Calculated properties

Mg2SiO4 (Fd-3m), (100) surface, ending in half a plane of Mg2O4 over Si, Mg2O4 and Si, from the bulk band edges; HSE06 hybrid DFT; surface electron affinity 3.5 eV
Ba4Ru3O10 (No. 64), (021) surface plane, terminated by Ru over Ba, from the bulk band edges; r2SCAN meta-GGA; surface electron affinity 3.1 eV
Rb2MnCl4 (I4/mmm), (101) surface, ending in half a plane of Cl over Rb, from the bulk band edges; r2SCAN+U+rVV10; surface electron affinity 1.3 eV
cubic perovskite BaTiO3, (211) surface plane, terminated by half a layer of O over BaTiO, from the bulk band edges; HSE06 hybrid DFT; surface electron affinity 3.6 eV; vs observed: BaTiO3 (P4mm): surface electron affinity 3.82 eV
CsGdTe4 (No. 125), (100) surface plane, film thickness 10.2 Å; DFT (PBEsol); surface electron affinity 3.8 eV
RbGdTe4 (No. 125), (101) surface plane, terminated by Te over Te, from the bulk band edges; r2SCAN+rVV10; surface electron affinity 3.7 eV
Cu3Cr4(PO4)6 (P-1), (010) surface, ending in O over CrO2, from the bulk band edges; r2SCAN+U; surface electron affinity 5.8 eV
Rb2CuVS4 (Fddd), (010) surface, 13.2 Å film; HSE12s; surface electron affinity 3.1 eV